Simulation summary

With r²SCAN and HSE06, we obtain for IrF4 (space group Fdd2) (remark: signs depend on the cell's orientation) a piezoelectric stress coefficient (e15) of 0.00 C/m², a piezoelectric stress coefficient (e24) of 0.08 C/m², a piezoelectric stress coefficient (e31) of 0.19 C/m², a piezoelectric stress coefficient (e32) of 0.25 C/m² and a piezoelectric stress coefficient (e33) of 0.34 C/m². Calculations on UCl₂F (space group Cmcm) with r²SCAN+rVV10 yield an energy above hull of 84 meV/atom, a cohesive energy of 5.21 eV/atom, a density of 5.59 g/cm³ and a formation energy with spin-orbit coupling of -2.784 eV/atom. Calculations on Fm-3m ZrB₁₂(111) on R-3m Sr₃P₂O₈(0001) with r²SCAN+rVV10 yield a shortest distance across of 1.61 Å and an interface dipole of 4.64 eV. Calculations on GaPS2Se2 (space group C2) with DFT (PBEsol) yield a lowest optical phonon at the zone centre (negative if imaginary) of 53.68 cm⁻¹, a mean electronic relative permittivity of 6.878 and a long-wavelength refractive index (mean over directions) of 2.623.